Compound & Space group & Theory & Result \\
\hline
β-TaNO & P21/c & MACE-MPA-0 (machine-learned potential) & cell volume V (Z = 4) 130.4 Å³ \\
orthorhombic Ta6MoRh & Cmmm & r2SCAN+SOC & cell volume V 271.6 Å³; number of atoms in the cell 16 \\
orthorhombic Mg2CdHg2Te5 & C222 & PET-MAD-S 1.6 (machine-learned potential) & cell volume V 1388 Å³; number of formula units Z 4 \\
W3MoN4 & Pmm2 & PET-MAD-S 1.6 (machine-learned potential) & cell volume V (8 atoms) 80.89 Å³ \\
α-MoB2 & P6/mmm & BLYP & cell volume V 27.43 Å³; number of formula units Z 1; volume per atom 9.143 Å³ \\
Nb3C2 & P4/mbm & mBEEF & cell volume V 118.9 Å³; number of formula units Z 2 \\
orthorhombic YOsAl2 & Cmcm & r²SCAN & cell volume V (Z = 4) 307.4 Å³ \\
trigonal Al3AsSb2 & P3m1 & GGA-PBE & cell volume V (Z = 1) 167.8 Å³ \\